According to r2SCAN+rVV10 shifted to the HSE06 gap, C₁₃H₈N₂O₅ (P1̄) has a long-wavelength index of refraction of 1.85, an electronic dielectric constant of 3.43, a RI at 589 nm of 1.92, a long-wavelength birefringence of 0.441, a birefringence at 589 nm of 0.499 and a ν_d of 16.
At the r2SCAN shifted to the HSE06 gap level, Ca5AlTi3NbSi5O25 (P-1) shows a long-wavelength index of refraction of 1.90, an electronic dielectric constant of 3.59, a RI at 589 nm of 1.94, a long-wavelength birefringence of 0.132, a birefringence at 589 nm of 0.151 and a ν_d of 31.
At the r2SCAN+rVV10 shifted to the HSE06 gap level, BaAg₂S₂ (I4₁/amd) shows a long-wavelength index of refraction of 2.33, an electronic dielectric constant of 5.43, a RI at 589 nm of 2.47, a long-wavelength birefringence of 0.049, a birefringence at 589 nm of 0.041 and a ν_d of 12.
According to r2SCAN+U shifted to the HSE06 gap, Ca₄Zn₃FeSi₈O₂₄ (P1) has a long-wavelength index of refraction of 1.73, an electronic dielectric constant of 3.00, a RI at 589 nm of 1.75, a long-wavelength birefringence of 0.033, a birefringence at 589 nm of 0.034 and a ν_d of 59.
At the r2SCAN+U shifted to the HSE06 gap level, MgNi₄O₈ (R3̄m) shows a long-wavelength index of refraction of 2.57, an electronic dielectric constant of 6.62, a RI at 589 nm of 2.85, a long-wavelength birefringence of 0.349, a birefringence at 589 nm of 0.464 and a direct absorption onset at α = 1 μm⁻¹ of 2.71 eV.
At the r2SCAN shifted to the HSE06 gap level, Li₂YPO (P4/mmm) shows a long-wavelength index of refraction of 3.52, an electronic dielectric constant of 12.4, a RI at 589 nm of 2.63, a long-wavelength birefringence of 1.540, a birefringence at 589 nm of 0.076 and a direct absorption onset at α = 1 μm⁻¹ of 0.57 eV.
According to r2SCAN+rVV10 shifted to the HSE06 gap, Cs3NaMo2S8 (P-3m1) has a long-wavelength index of refraction of 2.29, an electronic dielectric constant of 5.22, a RI at 589 nm of 2.58, a long-wavelength birefringence of 0.029, a birefringence at 589 nm of 0.017 and a direct absorption onset at α = 1 μm⁻¹ of 2.71 eV.
According to r2SCAN+rVV10 shifted to the HSE06 gap, CsNiPS₄ (I4/mcm) has a long-wavelength index of refraction of 1.95, an electronic dielectric constant of 3.78, a RI at 589 nm of 2.01, a long-wavelength birefringence of 0.317, a birefringence at 589 nm of 0.380 and a ν_d of 18.